Computed values

| Crystal | Symmetry | Theory | Result |
|---|---|---|---|
| Hf-Ni-Cu-Al compound Hf2NiCu3Al2 | P3m1 | r²SCAN | distance to the convex hull 17 meV atom⁻¹; E_coh 4.97 eV per atom; total DOS at the Fermi energy 0.34 per eV per atom; band-structure Sommerfeld coefficient γ_band 6.40 mJ/(mol K²); ρ 9.29 g cm⁻³; formation enthalpy with spin-orbit coupling -0.439 eV per atom |
| strontium vanadium oxide (Sr4V3O10) | Immm | r2SCAN+U | distance to the convex hull 10 meV atom⁻¹; total DOS at the Fermi energy 0.13 per eV per atom; band-structure Sommerfeld coefficient γ_band 5.4 mJ/(mol K²); ρ 5.31 g cm⁻³ |
| Sc-Zr-Pd compound Sc2ZrPd3 | P4/mmm | r²SCAN | distance to the convex hull 36 meV atom⁻¹; E_coh 5.14 eV per atom; total DOS at the Fermi energy 0.68 per eV per atom; band-structure Sommerfeld coefficient γ_band 9.66 mJ/(mol K²); ρ 7.67 g cm⁻³ |
| Nb4AlC2Sb | P-6m2 | r²SCAN | distance to the convex hull 69 meV atom⁻¹; E_coh 6.39 eV per atom; total DOS at the Fermi energy 0.30 per eV per atom; band-structure Sommerfeld coefficient γ_band 5.68 mJ/(mol K²); ρ 7.41 g cm⁻³; formation enthalpy with spin-orbit coupling -0.502 eV per atom |
| ordered Mg1.5Zn0.5Cu | P4/mmm | r²SCAN | distance to the convex hull 82 meV atom⁻¹; E_coh 2.47 eV per atom; total DOS at the Fermi energy 0.28 per eV per atom; band-structure Sommerfeld coefficient γ_band 1.95 mJ/(mol K²); ρ 4.63 g cm⁻³ |
| Y4AlN3 | P63/mmc | r²SCAN | distance to the convex hull 86 meV atom⁻¹; E_coh 5.82 eV per atom; total DOS at the Fermi energy 0.25 per eV per atom; band-structure Sommerfeld coefficient γ_band 4.64 mJ/(mol K²); ρ 5.05 g cm⁻³ |
| YRh6Sb4 | P-6m2 | r²SCAN | distance to the convex hull 0.0 meV atom⁻¹; E_coh 4.90 eV per atom; total DOS at the Fermi energy 0.50 per eV per atom; band-structure Sommerfeld coefficient γ_band 12.9 mJ/(mol K²); ρ 9.97 g cm⁻³; formation enthalpy with spin-orbit coupling -0.628 eV per atom |
| TaW2 | Cmcm | r²SCAN | distance to the convex hull 6 meV atom⁻¹; E_coh 8.08 eV per atom; total DOS at the Fermi energy 0.39 per eV per atom; band-structure Sommerfeld coefficient γ_band 2.76 mJ/(mol K²); ρ 18.42 g cm⁻³; formation enthalpy with spin-orbit coupling -0.109 eV per atom |